First-principles data

With r2SCAN, we obtain for a disordered solid solution of RuHf0.267Al0.733 [No. 221] an enthalpy of mixing of -3.0 meV atom⁻¹, an enthalpic interaction parameter of -0.030 eV per shared site, a calculated density of 9.80 g/cm^3 and an excess volume relative to Vegard's law of 0.7 %.

With HSE06 + SOC, we obtain for the interface of gallium arsenide with Ga0.5625In0.4375As, (001) orientation, at the in-plane lattice constant of GaAs a conduction-band offset (Ga0.5625In0.4375As minus GaAs) of -0.357 eV, a valence-band offset (GaAs minus Ga0.5625In0.4375As) of -0.163 eV, a theoretical Eg(GaAs) of 1.30 eV and a theoretical Eg(In0.4375Ga0.5625As) of 0.784 eV.

Calculations on AgCuCdSiS4 [I-4] with HSE06 yield a theoretical band-gap energy of 2.12 eV.

Calculations on ScMnPt2 [I4/mmm] with r2SCAN yield a Re εr at 633 nm wavelength of -4.5 and an ε2 at 633 nm of 18.

Calculations on the dilute limit of Sn doping in Co7Ni [No. 225] with r2SCAN yield an enthalpy of solution of Sn of 1.02 eV, an E_sol(Sn) at the solubility limit of 1.43 eV and a misfit volume of Sn of 8.6 Å3.

With HSE06, we obtain for the (100) surface of pyrite-type PtP2 [Pa-3] (ending in P over Pt, from the bulk band edges) a valence band maximum below the vacuum level of 5.99 eV.

Calculations on KTl(SH)2 [No. 87] with r2SCAN yield an energy spacing of the two uppermost valence bands of 0.06 eV.

With PET-OMat-S+D3(BJ) (machine-learned potential), we obtain for HfSnS2Se2 [No. 164] a K0 of 35 GPa.

With rVV10, we obtain for C16H10HgN4O2 [No. 2] (at p = 4.5 GPa) an electron effective mass of 0.62 m0.

Calculations on La2Ir4BiSb3 [P-4m2] with r2SCAN yield a modulus of the bismuth nuclear quadrupole coupling e²Qq/h of 292 MHz and a highest NQR transition frequency for Bi of 48.7 MHz.

With r2SCAN+rVV10, we obtain for C12H8CdN2O3S2 [No. 2] an EFG Vzz (Cd) of 10.5 ×10²¹ V/m² and an EFG asymmetry (Cd) of 0.86.

Calculations on fcc aluminum(110) on cubic gadolinium oxide (110) with r2SCAN+rVV10 (remark: this method failed a lab check: work of separation) yield an ideal work of separation of 1.67 J/m^2.

With r2SCAN, we obtain for LaMn2P2 [No. 139] a ρλ along the worst axis of 49.5 ×10⁻¹⁶ Ω m².

With r2SCAN, we obtain for ZnIn [P63/mmc] a Re εr at 633 nm wavelength of -39 and an ε2 at 633 nm of 22.

With r2SCAN, we obtain for Sc4CoNi2Pd [No. 166] a single-crystal elastic constant C11 of 180 GPa, a single-crystal elastic constant C12 of 76.7 GPa, a single-crystal elastic constant C13 of 76.2 GPa, a single-crystal elastic constant C33 of 181 GPa, a single-crystal elastic constant C44 of 53.0 GPa and a single-crystal elastic constant C14 of -1.3 GPa.

With r2SCAN, we obtain for ZrMoCr [No. 74] a plasma energy of 2.46 eV, an rms band velocity at the Fermi level of 2.72 ×10⁵ m/s, a ρ0 × λ of 25.1 ×10⁻¹⁶ Ω m², a lowest free-carrier plasma energy of 1.86 eV, a plasma frequency along the direction where it is highest of 2.99 eV and a ρλ along the most favorable axis of 20.1 ×10⁻¹⁶ Ω m².